{"formula": "MgZn3O4", "sg": "Pm-3m, #221", "xc": "PBE", "unit-cell volume (8 atoms) [Å³]": 80.52}
{"formula": "Ga2SeS4", "sg": "I4/m, #87", "xc": "r2SCAN", "cell volume [Å³]": 310.5, "number of formula units Z": 2}
{"formula": "Nd2Cu3Zn3Ge3", "sg": "P-62m, #189", "xc": "r2SCAN", "unit cell volume [Å³]": 196.6, "number of formula units Z": 1}
{"formula": "MgHF", "sg": "I41md", "xc": "r2SCAN", "cell volume [Å³]": 251.5, "number of formula units Z": 8, "volume per atom [Å³]": 10.48}
{"formula": "TiO2", "sg": "P42/nmc", "xc": "CHGNet 0.3.0+D3(BJ) (machine-learned potential)", "unit cell volume (6 atoms) [Å³]": 60.08}
{"formula": "La6Ga11NbO28", "sg": "C2, #5", "xc": "r2SCAN", "conventional cell volume [Å³]": 1207, "number of atoms in the cell": 92}
{"formula": "Ba4Ti4(CN2)F22", "sg": "P-1", "xc": "r²SCANh", "unit cell volume [Å³]": 472.6, "number of formula units Z": 1}
{"formula": "BaRuP", "sg": "P4/nmm, #129", "xc": "r2SCAN", "unit cell volume [Å³]": 164.7, "number of formula units Z": 2}